{"compound": "HfCrCN", "space_group": "P3m1", "method": "DFT-PBE", "remark": "not the ground state", "total spin moment [μB per formula unit]": 1.95}
{"compound": "Rh3Ni", "space_group": "Pm-3m", "method": "TM", "total magnetic moment [μB/formula unit]": 2.2}
{"compound": "ZnIn2SnSb4", "space_group": "I-42m", "method": "r²SCAN+rVV10", "total spin moment [μB/formula unit]": 0.00}
{"compound": "Nb2CuC MAX phase", "method": "DFT-PBEsol", "total spin moment per formula unit [μB]": 0.00}
{"compound": "BeICl", "space_group": "Ima2", "method": "r²SCAN+rVV10", "total magnetic moment [μB per formula unit]": 0.00}
{"compound": "Y6In2O", "space_group": "Fm-3m", "method": "DFT-r2SCAN", "remark": "the magnetic order is undecided", "total magnetic moment [μB per formula unit]": 3.53}
{"compound": "BiTa7O19", "space_group": "P-6c2", "method": "DFT-HSE06", "magnetic moment [μB per formula unit]": 0.00}
{"compound": "BaRu2O6", "space_group": "P-31m", "method": "DFT-r2SCAN", "net magnetic moment [μB per formula unit]": 6.00}